DFT results

Calculations on In4As3P (Pmm2) with r2SCAN+rVV10 yield a shear modulus of 29.8 GPa, a Young's modulus of 77.3 GPa, a Poisson ratio of 0.29, a density of 5.41 g/cm³, a hydrostatic bulk modulus of 62.6 GPa and a universal anisotropy index of 0.69. Calculations on CsK2RbAu2P2 (Pm) with PBEsol (remark: doubtful) yield a static permittivity of 14.4. With r2SCAN+rVV10, we obtain for C12H22N6O10 (P-1) an energy of formation of -0.26 eV/atom. With PET-OMAD-S (machine-learned potential), we obtain for La2Cu2GeSn (P-6m2) a shear modulus (Hill average) of 30.59 GPa, a Young's modulus (Hill average) of 80.00 GPa, a Poisson's ratio (Hill average) of 0.308, a longitudinal speed of sound in a polycrystal of 3.873 km/s, a transverse speed of sound in a polycrystal of 2.041 km/s and an elastic Debye temperature of 240.8 K. With r2SCAN with HSE06 band edges, we obtain for a Si-for-N substitution (Si_N) in cubic zirconium(IV) nitride (host decomposition products as atomic reservoirs) (remark: further charges may be stable) a formation energy with Fermi level at valence band top (charge +3) of 6.37 eV, a formation energy with Fermi level at valence band top (charge +2) of 7.79 eV, a formation energy with Fermi level at valence band top (charge +1) of 8.47 eV, a formation energy with Fermi level at valence band top (charge 0) of 10.00 eV and a formation energy with Fermi level at valence band top (charge -1) of 11.18 eV. Calculations on BeMg3SeTe2S (Cm) with HSE06 yield a calculated band gap of 2.35 eV. Calculations on YCoNi (P-6m2) with r²SCAN yield an interband ε2 (0.5 eV) of 43, an interband ε2 (0.75 eV) of 42, an interband ε2 (1 eV) of 43, an interband ε2 (1.25 eV) of 42, an interband ε2 (1.5 eV) of 35 and an interband ε2 (2 eV) of 27. Calculations on Y3MgAl2 (P-3m1) with r2SCAN+rVV10 yield a bulk modulus of 60 GPa.